Calculations on LaAlSn in P-6m2 with MS1 yield a density of states within about 0.2 eV of the Fermi level of 0.206 states/eV per atom.
With r2SCAN+SOC, we obtain for BaPdAlIn in R3m a density of states within about 0.2 eV of the Fermi level of 0.721 states/eV per atom and a mean Fermi velocity of 4.000 10⁵ m/s.
Calculations on Ba2TiNbO6 in P4/mmm with AM05 yield a density of states within about 0.2 eV of the Fermi level of 0.222 states/eV per atom.
With GGA-PBEsol, we obtain for molybdenum phosphide (MoP) in I4_1md a density of states within about 0.2 eV of the Fermi level of 0.594 states/eV per atom, a mean Fermi velocity of 4.074 10⁵ m/s, a Drude plasma energy (mean over directions) of 4.590 eV, a Drude plasma energy (in the basal plane) of 4.492 eV, a Drude plasma energy (along c) of 4.780 eV and a resistivity times mean free path, ρλ (mean over directions) of 10.48 10⁻¹⁶ Ω m².
Calculations on TaNi7 in Fm-3m with r²SCAN yield a density of states within about 0.2 eV of the Fermi level of 0.858 states/eV per atom, a spin polarisation near the Fermi level of -77.54 % and a largest spin moment on one atom of 0.990 μB.
With r²SCAN, we obtain for ordered SrNiGe0.5Si0.5 in P4mm a density of states within about 0.2 eV of the Fermi level of 0.616 states/eV per atom.
With HSEsol, we obtain for Au2Cu3 in I4/mmm (at 3 GPa) a density of states within about 0.2 eV of the Fermi level of 0.219 states/eV per atom.
Calculations on Rh3PtCu4 in P2/m with GGA-PBEsol yield a density of states within about 0.2 eV of the Fermi level of 0.876 states/eV per atom.
Calculations on AgCu5 in P-62m with r²SCAN yield a density of states within about 0.2 eV of the Fermi level of 0.301 states/eV per atom, a Drude plasma energy (mean over directions) of 8.448 eV, a Drude plasma energy (in the basal plane) of 8.460 eV, a Drude plasma energy (along c) of 8.424 eV, a resistivity times mean free path, ρλ (mean over directions) of 7.376 10⁻¹⁶ Ω m² and a resistivity times mean free path, ρλ (in the basal plane) of 7.159 10⁻¹⁶ Ω m².
Calculations on Ni3Ge in P6_3/mmc (+2.4% [1-100] uniaxial strain, lateral dimensions fixed) with r²SCAN yield a density of states within about 0.2 eV of the Fermi level of 0.666 states/eV per atom, an energy relative to the unstrained cell of 6.178 meV/atom and a uniaxial stress, positive in tension of 7.249 GPa.